Calculated properties

Crystal & Space group & Case & observed & Functional & Remark & Result \\
\hline
SrAg$_{2}$GeS$_{4}$ & I-42m & - & density 4.688 g/cm³ (tetragonal, calculated from X-ray cell) & r²SCAN & - & ρ$_{calc}$ 4.64 g cm⁻³; formation energy ΔE$_{cp}$ relative to the most competing phases -21 meV per atom; cohesive energy E$_{c}$ 3.77 eV atom⁻¹ \\
Zr$_{4}$CN$_{3}$ & C2/m & - & - & r²SCAN & - & ρ$_{calc}$ 7.06 g cm⁻³; formation energy ΔE$_{cp}$ relative to the most competing phases 1 meV per atom; cohesive energy E$_{c}$ 7.34 eV atom⁻¹; electronic DOS g(E$_{F}$) 0.30 per eV per atom \\
lithium orthotitanate & Cmcm & - & - & r²SCAN & - & ρ$_{calc}$ 2.60 g cm⁻³; formation energy ΔE$_{cp}$ relative to the most competing phases -5 meV per atom; cohesive energy E$_{c}$ 5.06 eV atom⁻¹ \\
non-crystalline Si$_{27.9}$La$_{10.8}$O$_{39.8}$N$_{21.4}$ & - & - & - & r2SCAN+rVV10 & a learned potential made the glass & volumetric mass density 3.966 g cm⁻³; Young modulus 102 GPa; cation coordination number (mean) 4.81; mean nearest-neighbour bond distance 2.034 Å; formation energy relative to the pure elements -2.51 eV atom⁻¹ \\
ordered Na$_{0.5}$Li$_{0.5}$AlO$_{2}$ & R-3m & SL with (m, n) = (1, 1) & - & r²SCAN & - & ρ$_{calc}$ 3.547 g cm⁻³; ⟨d$_{NN}$⟩ 1.993 Å; unit cell dimension a 2.829 Å; c lattice constant 29.96 Å; mean nearest-neighbour (NN) distance of lithium for a coordination number of 6 2.113 Å; mean nearest-neighbour (NN) distance of sodium for a coordination number of 6 2.313 Å \\
CeHoZn2As2O2 & P4mm & - & - & r²SCAN & 4f levels left out & ρ$_{calc}$ 7.25 g cm⁻³; total magnetization excluding the 4f moments of holmium 1 μB per formula unit \\
Cr2P3O10 & P21/m & - & - & r2SCAN+U & - & ρ$_{calc}$ 3.43 g cm⁻³ \\
CuAuB$_{2}$Se$_{4}$ & I-4 & - & - & r²SCAN & - & ρ$_{calc}$ 6.90 g cm⁻³; formation energy ΔE$_{cp}$ relative to the most competing phases 146 meV per atom; cohesive energy E$_{c}$ 3.79 eV atom⁻¹ \\
La$_{2}$NiInO$_{6}$ & P2$_{1}$/c & - & - & r²SCAN & - & ρ$_{calc}$ 7.04 g cm⁻³; formation energy ΔE$_{cp}$ relative to the most competing phases 38 meV per atom; cohesive energy E$_{c}$ 5.80 eV atom⁻¹ \\
non-crystalline Al$_{25.8}$Si$_{11.7}$La$_{2.8}$O$_{46.6}$N$_{13.1}$ & - & - & - & r2SCAN+rVV10 & a learned potential made the glass & volumetric mass density 3.312 g cm⁻³; Young modulus 147.432 GPa; cation coordination number (mean) 4.461; mean nearest-neighbour bond distance 1.871 Å; formation energy relative to the pure elements -2.720 eV atom⁻¹ \\
Mo4Si & R-3c & - & - & r²SCAN & - & ρ$_{calc}$ 9.21 g cm⁻³; formation energy ΔE$_{cp}$ relative to the most competing phases 49 meV per atom; cohesive energy E$_{c}$ 5.65 eV atom⁻¹; electronic DOS g(E$_{F}$) 0.60 per eV per atom \\
Ba$_{3}$FeNb$_{2}$O$_{9}$ & P-3m1 & - & - & r2SCAN+U & - & ρ$_{calc}$ 6.37 g cm⁻³; formation energy ΔE$_{cp}$ relative to the most competing phases -25 meV per atom \\